{"compound": "half-Heusler TiPtSn", "space_group": "F-43m", "method": "r2SCAN", "total (electronic + ionic) dielectric constant": 23.9}
{"compound": "cubic MgTiIrGa", "space_group": "F-43m", "method": "PBEsol", "remark": "doubtful", "average high-frequency dielectric constant": 21.52, "orientationally averaged refractive index in the long-wavelength limit": 4.639}
{"compound": "monoclinic Sr4BiI5", "space_group": "C2/m", "method": "r²SCAN+rVV10", "volume [A^3/atom]": 44.0}
{"compound": "rhombohedral Sr3Os2O9", "space_group": "R-3m", "system": "Os-189 Moessbauer spectrometry", "method": "r2SCAN", "Os isomer shift relative to a ¹⁸⁹Ir source [mm/s]": -0.99}
{"compound": "cubic FeRh10B3", "space_group": "Fm-3m", "system": "double counting: fixed, kelvin: 600", "method": "r²SCAN+DMFT at 600 K with a fixed double counting", "DMFT magnetic-ion character of the band-edge states (lesser of the two edge values, 0 if there is no gap or a broad band defines it) [%]": 0.00}
{"compound": "trigonal Cs3NaCr2Br9", "space_group": "P-3m1", "method": "HSE06", "largest absolute integrated magnetization in any Cr atomic sphere [μB]": 3.28}
{"compound": "monoclinic SrMo3O6(PO4)2", "space_group": "P2_1/m", "system": "evaluated at temperature T = 300 K", "method": "r²SCAN+U", "frequency below which phonons contribute 90% of κ_L in 100 nm grains [1/cm]": 263}
{"compound": "tetragonal ordered Ga0.6Al0.4N", "space_group": "I-4m2", "method": "r2SCAN", "lowest ω_opt(Γ) (< 0 if imaginary) [1/cm]": 138.9, "κ_l,avg (300 K) [W/mK]": 106.0, "300 K lattice thermal conductivity (LTC) transverse to the c axis [W/mK]": 127.1, "isotropic average of the lattice thermal conductivity tensor at 300 K in the absence of isotopic disorder [W/mK]": 116.6, "experiment": "Ga0.6Al0.4N (alloy, P63mc): thermal conductivity = 25 W/(m K) (300 K, 0.7 um thick HVPE film on sapphire, 3-omega)"}
{"compound": "orthorhombic PdPtNi6B4", "space_group": "Amm2", "method": "PBEsol", "volume [A^3/atom]": 9.4}
{"compound": "(100) monoclinic Ta2NbMo8 surface", "space_group": "C2/m", "system": "t_film = 7.8 Å", "method": "MVS", "workfunction [eV]": 4.08}
{"compound": "hexagonal SiO2", "space_group": "P6_322", "system": "ε = +2.4% along [0001], all other strain components zero", "method": "Vashishta (force field)", "lowest ω_opt(Γ) (< 0 if imaginary) [1/cm]": -74.26}
{"compound": "monoclinic BaMnFeF7", "space_group": "C2/c", "method": "r²SCAN+U", "VB effective density of states at 300 K [cm^-3]": 6.9e+20, "ΔE to next VB (same spin) [eV]": 0.00, "energy separation between the spin-up and spin-down valence-band maxima [eV]": 2.12}